First-principles data

Crystal  Symmetry  Case  Functional  Remark  ΔE_sub [eV]
AlTa2C MAX phase  P63/mmc  substitutional tin on the aluminum site (Sn_Al), 1 in 8  r2SCAN+SOC  -  0.93
cubic perovskite CuKF3  -  substitutional aluminum on the copper site (Al_Cu), 1 in 7  DFT-PBEsol  -  -7.33
Sn2Ge2SSe7  Pm  Ga substituting for Ge (next to 2 S and 4 Se), 1 in 4  SevenNet-l3i5+D3(BJ) (machine-learned potential)  -  -0.40
TlHSnF6  P1  substitutional antimony on the tin site (Sb_Sn), 1 in 4  DFT-PBEsol  doubtful  1.68
Ti3B4  C2/m  substitutional chlorine on the boron site (Cl_B) (9-fold site), 1 in 20  DFT-r2SCAN  -  3.41
Cu3PS4  Pmn21  Te substituting for Cu (site 1 of 2), 1 in 12  DFT-PBEsol  -  2.89
PtPS  P213  substitutional chlorine on the sulfur site (Cl_S), 1 in 16  r2SCAN+SOC  doubtful: it includes the strain energy of another functional's geometry  0.99
Cu2Ni5La5  C2/m  substitutional strontium on the lanthanum site (Sr_La) (11-fold site), 1 in 15  DFT-HSE06  -  0.94
β-PbO2  P42/mnm  S substituting for O, 1 in 16  DFT-PBEsol  -  2.20
In4N2PAs  P1  S substituting for N (site 1 of 2), 1 in 8  MACE-MPA-0 (machine-learned potential)  -  -1.73
Cr3Ta4  Cmmm  substitutional tungsten on the tantalum site (W_Ta) (15-fold site), 1 in 16  PET-OMAD-S (machine-learned potential)  -  0.32
MgZn4O5  R3m  N substituting for O (site 2 of 5), 1 in 20  DFT (LDA)  doubtful: it includes the strain energy of another functional's geometry  4.30